compound	symmetry	functional	result
hexagonal dilithium peroxide	-	r2SCAN meta-GGA	unit cell volume 65.60 Å³; number of atoms in the cell 8
BeHg2STe2	P3m1, No. 156	r2SCAN meta-GGA	volume of the unit cell (6 atoms) 169.2 Å³